Computed values

ZrCoAs [F-43m]; DFT (PBEsol); lowest optical phonon at the zone centre (negative if imaginary) 222.8 cm⁻¹; mean electronic relative permittivity 18.01; mean linear thermal expansion coefficient at 300 K 7.597 10⁻⁶/K; mean Grüneisen parameter at 300 K 1.612; heat capacity at constant pressure at 300 K 69.54 J/(mol K); entropy at 298.15 K 82.50 J/(mol K)
CaYNiH5 [I4mm], element: H; a learned potential, harmonic, at constant volume, on a structure that the potential relaxed and DFT didn't; harmonic heat capacity at 298 K by a learned potential 101.6 J/(mol K)
LuBi2O4Cl [P4/mmm]; PET-OMAD-S (machine-learned potential); lowest optical phonon at the zone centre (negative if imaginary) 74.96 cm⁻¹; mean linear thermal expansion coefficient at 300 K 14.49 10⁻⁶/K; mean Grüneisen parameter at 300 K 1.314; heat capacity at constant pressure at 300 K 174.88 J/(mol K); entropy at 298.15 K 216.00 J/(mol K)
anti-K2NiF4-type Ca4As2O; r2SCAN, quasi-harmonic to first order, at constant pressure, with the electrons' part, if any; heat capacity at constant pressure at 300 K by r2SCAN 164.5 J/(mol K)
LaSnPb2 [P4/mmm]; PET-OMAD-S (machine-learned potential); mean linear thermal expansion coefficient at 300 K 22.84 10⁻⁶/K; mean Grüneisen parameter at 300 K 2.296; heat capacity at constant pressure at 300 K 103.44 J/(mol K); entropy at 298.15 K 217.00 J/(mol K)
Ga2PAs [P3m1]; DFT (PBEsol); entropy at 298.15 K 119.44 J/(mol K)
LaPtIn4 [Cmcm]; r2SCAN, harmonic, at constant volume; harmonic heat capacity at 298 K by r2SCAN 146.4 J/(mol K)
In2AlP3 [I-4m2]; DFT (PBEsol); lowest optical phonon at the zone centre (negative if imaginary) 62.76 cm⁻¹; mean linear thermal expansion coefficient at 300 K 3.941 10⁻⁶/K; mean Grüneisen parameter at 300 K 0.557; heat capacity at constant pressure at 300 K 132.30 J/(mol K); entropy at 298.15 K 171.48 J/(mol K)
ErMg [Pm-3m]; PBEsol, quasi-harmonic to first order, at constant pressure, with the electrons' part, if any; heat capacity at constant pressure at 300 K by PBEsol 50.0 J/(mol K)
BaLuPt2 [Pmmn]; PBEsol, harmonic; ratio of the lowest phonon gap's upper edge to its lower (1 if there is no gap) by PBEsol 1; zero-point energy by PBEsol 16.0 meV per atom; vibrational entropy at 298 K by PBEsol 195.6 J/(mol K)
Ga5Te6Cl3 [Pm]; PET-MAD, harmonic (on a structure that the potential relaxed and DFT didn't); ratio of the lowest phonon gap's upper edge to its lower (1 if there is no gap) by a learned potential 1.18; zero-point energy by a learned potential 25.3 meV per atom; vibrational entropy at 298 K by a learned potential 585 J/(mol K); harmonic heat capacity at 298 K by a learned potential 333 J/(mol K)
NaAlSiO4 [I-4]; a learned potential, harmonic, on a structure that the potential relaxed and DFT didn't; ratio of the lowest phonon gap's upper edge to its lower (1 if there is no gap) by a learned potential 1.02; zero-point energy by a learned potential 88.9 meV per atom; vibrational entropy at 298 K by a learned potential 117.6 J/(mol K); vs experiment: NaAlSiO4 (carnegieite): standard entropy = 118.7 J/(mol K) (298 K)
Y2ZrH8 [R-3m]; a learned potential, harmonic, on a structure that the potential relaxed and DFT didn't; ratio of the lowest phonon gap's upper edge to its lower (1 if there is no gap) by a learned potential 1.26; zero-point energy by a learned potential 154.3 meV per atom; vibrational entropy at 298 K by a learned potential 113 J/(mol K)
ScTi3N4 [I4/mmm]; a learned potential, harmonic, at constant volume, on a structure that the potential relaxed and DFT didn't; harmonic heat capacity at 298 K by a learned potential 144.0 J/(mol K)
AcPt [Pnma]; PBEsol, quasi-harmonic to first order, at constant pressure; heat capacity at constant pressure at 300 K by PBEsol 51.0 J/(mol K)
KBS2 [C2/c]; r2SCAN+rVV10, harmonic; ratio of the lowest phonon gap's upper edge to its lower (1 if there is no gap) by r2SCAN 1.02; zero-point energy by r2SCAN 55.2 meV per atom; vibrational entropy at 298 K by r2SCAN 107.2 J/(mol K)
W2Te3O15 [R-3c]; a learned potential, quasi-harmonic to first order, at constant pressure, on a structure that the potential relaxed and DFT didn't; heat capacity at constant pressure at 300 K by a learned potential 356 J/(mol K)
HfRuPtSi2 [I-4m2]; DFT (PBEsol); lowest optical phonon at the zone centre (negative if imaginary) 82.24 cm⁻¹; mean linear thermal expansion coefficient at 300 K 8.158 10⁻⁶/K; mean Grüneisen parameter at 300 K 2.167; heat capacity at constant pressure at 300 K 113.00 J/(mol K); entropy at 298.15 K 153.80 J/(mol K)
SrCa3F8 [Pm-3m]; PET-OMAD-S (machine-learned potential); mean linear thermal expansion coefficient at 300 K 19.73 10⁻⁶/K; mean Grüneisen parameter at 300 K 1.844; heat capacity at constant pressure at 300 K 274.7 J/(mol K); entropy at 298.15 K 292.2 J/(mol K)
CuInTe2 [I-42d]; PET-OMAD-S (machine-learned potential); lowest optical phonon at the zone centre (negative if imaginary) 46.39 cm⁻¹; mean linear thermal expansion coefficient at 300 K 7.561 10⁻⁶/K; mean Grüneisen parameter at 300 K 0.815; heat capacity at constant pressure at 300 K 97.24 J/(mol K); entropy at 298.15 K 175.88 J/(mol K); vs experiment: linear thermal expansion coefficient = 7.1 10⁻⁶/K (chalcopyrite, 300 K), standard entropy = 180.8 J/(mol K) (298 K, integrated from measured Cp, low-temperature calorimetry)
SrAs3 [C2/m]; r2SCAN+rVV10, harmonic, at constant volume; harmonic heat capacity at 298 K by r2SCAN 95.2 J/(mol K)
RhTeBr [Pnma]; a learned potential, quasi-harmonic to first order, at constant pressure, on a structure that the potential relaxed and DFT didn't; heat capacity at constant pressure at 300 K by a learned potential 72.3 J/(mol K)
tetragonal TaNi3; PET-OMAD-S (machine-learned potential); entropy at 298.15 K 118.52 J/(mol K)
Al2TeS2 [I41md]; a learned potential, harmonic, at constant volume, on a structure that the potential relaxed and DFT didn't; harmonic heat capacity at 298 K by a learned potential 107.0 J/(mol K)